DFT results

## U2AsP in C2/c
r2SCAN+rVV10 results
cell volume V: 378.9 Å³
number of atoms in the cell: 16
volume per atom: 23.68 Å³

## Ag2TeS3 in P-1
r2SCAN+rVV10 results
cell volume V: 258.0 Å³
number of formula units Z: 2

## triclinic H3 Mn1 N1 S1 in P$\bar{1}$, #2
r2SCAN+rVV10 results
cell volume V (Z = 2): 149.8 Å³
volume per atom: 12.48 Å³

## TaVMo in P4/nmm
PBEsol results
cell volume V (6 atoms): 91.71 Å³

## orthorhombic Cs1 H1 Mn1 O1 in Ima2, #46
r2SCAN results
cell volume V (Z = 4): 302.6 Å³
volume per atom: 18.91 Å³

## Ta3TiV2N6 in P-6
r2SCAN+SOC results
cell volume V (Z = 1): 125.2 Å³
volume per atom: 10.44 Å³

## Sc2Ge5 in C2/m
r2SCAN results
cell volume V (Z = 8): 1155 Å³
volume per atom: 20.63 Å³

## Li2RuH8 in Cm
r2SCAN+rVV10 results
cell volume V (Z = 2): 174.9 Å³

## LaEuIn4 in P63/mmc
r2SCAN results
cell volume V: 345.6 Å³
number of formula units Z: 2
volume per atom: 28.80 Å³

## orthorhombic Bi2 Br1 I1 S2 in Pmm2, #25
SevenNet-l3i5+D3(BJ) (machine-learned potential) results
cell volume V: 197.3 Å³
number of atoms in the cell: 6

## trigonal Be1 Cd1 Hg1 S3 in P3m1, #156
MACE-MPA-0 (machine-learned potential) results
cell volume V (6 atoms): 134.1 Å³

## Cu3VTe3S in R3m
r2SCAN results
cell volume V (hexagonal axes): 579.1 Å³
number of atoms in the cell: 24

## cubic Au2 Ga3 Sn1 in Pn$\bar{3}$m, #224
r2SCAN results
cell volume V (Z = 2): 247.9 Å³

## rhombohedral lanthanum aluminate in R$\bar{3}$c, #167
LDA results
cell volume V (hexagonal axes): 316.1 Å³
number of atoms in the cell: 30
volume per atom: 10.54 Å³

## PbSnZnSe3 in P21/m
HSE06 results
cell volume V: 349.8 Å³
number of formula units Z: 2

## YRhCuZn in F-43m
PBEsol results
cell volume V (16 atoms): 260.1 Å³